Calculated properties

[EAM (force field)] Ta-Al compound TaAl2 in No. 225: unit cell volume = 262.0 Å³, number of formula units Z = 4
[HSE06] Zr-Nb-Al compound ZrNbAl in No. 194: conventional cell volume = 111.6 Å³, number of formula units Z = 2, volume per atom = 18.59 Å³
[HSE06] zirconium molybdenum carbide (Zr3MoC4) in No. 166: unit-cell volume (hexagonal axes, Z = 3) = 289.6 Å³
[r2SCAN+rVV10] Nb2BaO3N2 in No. 12: volume of the conventional unit cell (Z = 6) = 659.5 Å³
[r2SCAN] La-Au compound LaAu2 in No. 191: unit cell volume = 72.90 Å³, number of atoms in the cell = 3
[r2SCAN] Mn3CoRu4 in P63/mmc: unit-cell volume (Z = 2) = 211.4 Å³
[PBEsol] HgZn2STe2 in Cm: volume of the conventional unit cell (12 atoms) = 323.9 Å³
[r2SCAN+SOC] yttrium scandium germanide (YSc3Ge4) in No. 8: volume of the conventional unit cell (16 atoms) = 320.5 Å³, volume per atom = 20.03 Å³
[r2SCAN+rVV10] YNi4Sb2 in P42/mnm: cell volume = 222.6 Å³, number of formula units Z = 2
[r2SCAN+rVV10] antiperovskite Mg3AsN in Pm-3m: volume of the unit cell (Z = 1) = 73.80 Å³
[HSE06] Magnéli phase V6O11: unit cell volume = 341.4 Å³, number of formula units Z = 2
[PET-OMat-S (machine-learned potential)] magnesium zinc sulfide (MgZn3S4) in No. 156: unit cell volume (8 atoms) = 167.3 Å³
[r2SCAN] tantalum vanadium sulfide (Ta5V16S40) in No. 10: conventional cell volume = 1158 Å³, number of atoms in the cell = 61, volume per atom = 18.98 Å³
[PET-MAD-S 1.6 (machine-learned potential)] tantalum phosphide (TaP) in No. 63: volume of the unit cell (8 atoms) = 119.6 Å³
[HSE06] HfFe4Pd in F-43m: unit-cell volume (24 atoms) = 343.6 Å³, volume per atom = 14.32 Å³
[r2SCAN] cubic TiBaO3: cell volume = 64.27 Å³, number of atoms in the cell = 5
[r2SCAN] gold zinc arsenide (AuZnAs) in No. 129: cell volume V = 116.4 Å³, number of formula units Z = 2
[PBEsol] PbSi2Ge3 in No. 119: unit cell volume = 292.0 Å³, number of atoms in the cell = 12
[PBE] ilmenite BiNaO3: cell volume V (hexagonal axes) = 464.7 Å³, number of atoms in the cell = 30
[PET-OMAD-S (machine-learned potential)] CSi3 in No. 8: unit-cell volume = 231.4 Å³, number of atoms in the cell = 16
[r2SCAN] silver scandium oxide (AgScO2) in No. 194: conventional cell volume = 110.2 Å³, number of formula units Z = 2
[r2SCAN] lithium aluminum chloride (LiAlCl4) in No. 82: conventional cell volume (12 atoms) = 322.4 Å³, volume per atom = 26.87 Å³
[r2SCAN] yttrium iridium oxide (Y6IrO12) in No. 148: unit cell volume (hexagonal axes) = 770.2 Å³, number of atoms in the cell = 57, volume per atom = 13.51 Å³
[PET-OMAD-S (machine-learned potential)] ZrTaW2C4 in P21/m: cell volume (16 atoms) = 175.2 Å³, volume per atom = 10.95 Å³